First-principles data

monoclinic sodium promethium actinium selenide Na3Pm2AcSe6 (C2/m) was studied in r2SCAN+rVV10 (remark: 4f levels left out), where its distance to the convex hull equals 7 meV/atom, its density ρ equals 5.30 g/cm³ and its E_form (SOC) equals -1.964 eV/atom. Within r2SCAN meta-GGA, monoclinic gadolinium bismuth niobium oxide Gd7BiNb8O32 (C2) (remark: the magnetic order is undecided) is found to have a largest local moment of 6.88 μB, a μ_0M_s of 0.13 T and an energy gain of the FM state over the most stable alternative spin configuration of -1 meV per magnetic atom. tetragonal intermetallic La5Ir4Sn10 (P4/mbm) was studied in r2SCAN meta-GGA, where its density of states at the Fermi level equals 0.46 per eV per atom. Within r2SCAN meta-GGA, orthorhombic intermetallic Mg6PtAu5 (Immm) is found to have a real permittivity ε′ at 633 nm of -29 and an imaginary part of the dielectric function at 633 nm of 14. Within r2SCAN+U, trigonal strontium iron tin oxide Sr3Fe2SnO9 (P-3m1) is found to have a bulk modulus B of 160 GPa. BaZnTiF7 (P21/c) was studied in r2SCAN+U, where its nearest-neighbour bond length d(Ti–F) equals 1.88 angstrom, its nearest-neighbour bond length d(Zn–F) equals 1.92 angstrom and its nearest-neighbour bond length d(Ba–F) equals 2.63 angstrom. Within HSE06 hybrid DFT, monoclinic SrLiSbS3 (P2_1/c) is found to have a calculated bandgap of 2.5 eV. Within r2SCAN+rVV10 with dielectric-dependent hybrid r2SCAN band edges, the Ge(100) [Fd-3m]/MgGeP2(001) [I-42d] interface (remark: this method missed its lab check) is found to have a VBO (Ge − MgGeP2) of 1.20 eV and a CBO (Ge − MgGeP2) of -0.45 eV.